First-principles data

Calculations on MnAs4 (space group C2/m) with r2SCAN meta-GGA yield a mean Bader charge (Mn) of 0.90 e and a mean Bader charge (As) of -0.22 e.